Simulation summary

r2SCAN+rVV10 gives PbAgRb2Cl6 in #14 an E_hull of 28 meV per atom, a crystal binding energy relative to isolated atoms of 3.14 eV per atom, a density of states at the Fermi energy of 0.16 per eV per atom, a bare Sommerfeld coefficient of 3.8 mJ/(mol K²), a mass per unit volume of 4.01 g/cm^3 and a formation energy with SOC of -1.537 eV per atom.
DFT-r2SCAN gives wurtz-kesterite ZnCu2SiS4 a vibrational entropy at 50 K of 22.4 J/(mol K), a vibrational entropy at 100 K of 70.4 J/(mol K), a vibrational entropy at 200 K of 157.6 J/(mol K), a vibrational entropy at 298 K of 223.2 J/(mol K), a vibrational entropy at 600 K of 352.8 J/(mol K) and a vibrational entropy at 1000 K of 452.8 J/(mol K).
DFT-r2SCAN gives ZnRh4V3 in #51 an E_hull of 57 meV per atom, a crystal binding energy relative to isolated atoms of 5.08 eV per atom, a density of states at the Fermi energy of 0.52 per eV per atom, a bare Sommerfeld coefficient of 9.84 mJ/(mol K²) and a mass per unit volume of 9.69 g/cm^3.
DFT-r2SCAN gives Zr2Se2S in #12 an E_hull of 20 meV per atom, a crystal binding energy relative to isolated atoms of 5.55 eV per atom, a density of states at the Fermi energy of 0.50 per eV per atom, a bare Sommerfeld coefficient of 5.90 mJ/(mol K²) and a mass per unit volume of 5.56 g/cm^3.
DFT (LDA) gives β-BeO an entropy at 298.15 K of 14.114 J/(mol K). In experiments on BeO (hexagonal, P63mc), the standard entropy is 3.37 cal/(mol K).
DFT-r2SCAN predicts that WHf3C4 in #221 has a lowest zone-center optical phonon frequency (negative if imaginary) of 124.4 cm-1, a mean linear expansion coefficient α at 300 K of 6.821 ppm/°C, an overall Grueneisen parameter (T = 300 K) of 2.179, a constant-pressure heat capacity (Cp) at 300 K of 153.76 J/(mol K) and an entropy at 298.15 K of 168.48 J/(mol K).
r2SCAN, quasi-harmonic to first order, at constant pressure, with the electrons' part, if any gives hexagonal InFeO3 a Cp(300 K) from r2SCAN of 99.0 J/(mol K).
PBEsol+DMFT gives Cu3CrTe3Se in #160 a γ of 68.360 mJ/(mol K²).
PBEsol+DMFT predicts that Pd3V in #194 (biaxially strained by +0.75% in the (0001) plane) has a γ of 29.856 mJ/(mol K²).
r2SCAN, harmonic predicts that Ta3B2 in #127 has a top-to-bottom frequency ratio of the lowest-lying gap in the r2SCAN phonon spectrum (set to 1 in the absence of a gap) of 2.10, a r2SCAN-calculated energy of zero-point motion of 59.0 meV per atom and a vibrational contribution to the entropy at 298 K using the r²SCAN functional of 108.5 J/(mol K).
DFT-r2SCAN gives ordered Y2Ge0.5Si0.5S in #119 an E_hull of 10 meV per atom, a crystal binding energy relative to isolated atoms of 5.54 eV per atom, a density of states at the Fermi energy of 0.15 per eV per atom, a bare Sommerfeld coefficient of 1.40 mJ/(mol K²) and a mass per unit volume of 4.62 g/cm^3.
PBEsol+DMFT predicts that CoFe7 in #225 (remark: doubtful: the result may owe much to the strain of another method's geometry) has a γ of 63.056 mJ/(mol K²).
DFT-r2SCAN predicts that NpPa6N12 in #148 has a CV at 50 K of 66 J/(mol K), a CV at 100 K of 165 J/(mol K), a CV at 200 K of 306 J/(mol K), a CV at 298 K of 376 J/(mol K), a CV at 600 K of 445 J/(mol K) and a CV at 1000 K of 464 J/(mol K).
PBEsol+DMFT predicts that Ni3Co4Ag in #156 (biaxially strained by -1.5% in the (0001) plane) has a γ of 86.32 mJ/(mol K²).
DFT-r2SCAN gives CaYRh2Zn in Imm2 a CV at 50 K of 47.5 J/(mol K), a CV at 100 K of 91.0 J/(mol K), a CV at 200 K of 114.5 J/(mol K), a CV at 298 K of 120.0 J/(mol K), a CV at 600 K of 123.5 J/(mol K) and a CV at 1000 K of 124.5 J/(mol K).
r2SCAN+rVV10 gives rock-salt YBi in Fm-3m an E_hull of 0.0 meV per atom, a crystal binding energy relative to isolated atoms of 4.59 eV per atom, a density of states at the Fermi energy of 0.11 per eV per atom, a bare Sommerfeld coefficient of 0.54 mJ/(mol K²), a mass per unit volume of 7.94 g/cm^3 and a formation energy with SOC of -1.123 eV per atom. Experimentally, YBi (Fm-3m) has a formation enthalpy of -44 kcal/mol, or -0.954 eV/atom (NaCl type).